ZnCd<sub>3</sub>Se<sub>4</sub> (space group Amm2); Stillinger-Weber (force field); cell volume V: 461.8 Å³; number of formula units Z: 2
W<sub>2</sub>IrRu (space group P4/mmm); LDA; cell volume V: 57.46 Å³; number of atoms in the cell: 4
Ba<sub>2</sub>Mg<sub>2</sub>SiGe (space group Pmc2<sub>1</sub>); r²SCAN+D3(BJ); cell volume V: 332.4 Å³; number of formula units Z: 2
Mn2GaSi (space group Cmmm); GGA-PBEsol; cell volume V: 95.29 Å³; number of atoms in the cell: 8; volume per atom: 11.91 Å³